Simulation summary

* ordered GaTe0.375Se0.625 (space group P3m1, no. 156), under biaxial strain of +4.5% in the (0001) plane, other dimensions fixed: GLLB-SC computed Eg 0.32 eV
* CaZn2TeO6 (space group R3, no. 146): DFT-r2SCAN modulus of rigidity (G) 56.0 GPa, Young's modulus (Y) 148 GPa, Poisson's ratio σ 0.32, ρ 5.55 g/cm3, K 135 GPa, A^U 0.65
* Cd2Ge2As3P (space group C2): strained cells' stresses (r2SCAN+rVV10) longitudinal modulus CL as entered in AMSET 111 GPa
* Cd8Al8Sb7AsTe8(2-15) slab (space group P1, no. 1): DFT-r2SCAN surface energy γ 0.42 J/m²
* AgCuIn2S4 (space group I-4): HSE06 + SOC intrinsic σ/τ along the a axis at 900 K 0.0030 ×10¹⁸ per Ω m s, conductivity-to-relaxation-time ratio (undoped, c direction, 900 K) 0.0030 ×10¹⁸ per Ω m s
* La4CrOS6 (space group Cm, no. 8): DFT-r2SCAN electron band mass 3.50 m₀
* Mg3In2Sn3 (space group C2, no. 5): DFT-r2SCAN plasma frequency ωp 5.72 eV, rms electron group velocity at EF 8.74 ×10⁵ m/s, resistivity–mean free path product (ρλ) 14.1 ×10⁻¹⁶ Ω m², lowest plasma frequency ωp 4.73 eV, largest intraband plasma frequency 6.38 eV, ρ × λ (best axis) 11.9 ×10⁻¹⁶ Ω m²
* ScAuIn(11-20) slab (space group P-6m2, no. 187), 11.6 Å thick film: MACE-MPA-0 (machine-learned potential) surface energy γ 1.00 J/m²
* Ni3Pd13Te2 (space group C2/m, no. 12), double counting: fixed, bands: r2scan, kelvin: 600: r2SCAN+DMFT at 600 K with a fixed double counting magnetic-ion share of the DMFT DOS at the gap edge where that share is smaller (0 if gapless or if a wide band sets the gap) 0.00 %
* NiCu5Ga2 (space group P4/mmm, no. 123): DFT-r2SCAN gallium 4p occupation number per atom 2.8, centre of gravity of the occupied Ga 4p states with respect to the Fermi energy -4.15 eV
* Sr2Ge2Se5 (space group P21/c): r2SCAN+rVV10 average Sr Bader charge 1.54 e, average Ge Bader charge 0.79 e, average Se Bader charge -0.93 e
* NaBr·2H2O (space group P2_1/c, no. 14), Gd at the Na position (Gd(Na)): r2SCAN+rVV10 with HSE06 band edges (remark: further charges may be stable; 4f levels left out) (0/+) thermodynamic transition level above the valence band edge 5.14 eV, (0/+) thermodynamic transition level below the conduction band edge 0.60 eV